CrNi6Rh2 in C2/m, no. 12 by DFT (r2SCAN) → resistivity times mean free path along worst axis 10.2 ×10⁻¹⁶ Ω m², spin polarisation of current -6 %
Mn2Ni3Pt3 in Pmmm, no. 47 by DFT (r2SCAN) → resistivity times mean free path along worst axis 11.3 ×10⁻¹⁶ Ω m², spin polarisation of current 42 %
ErRh2B2C in I4/mmm by DFT (r2SCAN) → resistivity times mean free path along worst axis 15.1 ×10⁻¹⁶ Ω m²
ScZrCu in Fmmm, no. 69 by DFT (r2SCAN) → resistivity times mean free path along worst axis 31.1 ×10⁻¹⁶ Ω m²
V3Al in P21/m, no. 11 by DFT (r2SCAN) → resistivity times mean free path along worst axis 31.7 ×10⁻¹⁶ Ω m²
Zr6C5 in C2/c, no. 15 by DFT (r2SCAN) → resistivity times mean free path along worst axis 32.2 ×10⁻¹⁶ Ω m²
CeAgPb in P63mc, no. 186 by DFT (r2SCAN) → resistivity times mean free path along worst axis 794 ×10⁻¹⁶ Ω m²
Au3SiBi in Imma, no. 74 by DFT (r2SCAN) → resistivity times mean free path along worst axis 44.6 ×10⁻¹⁶ Ω m²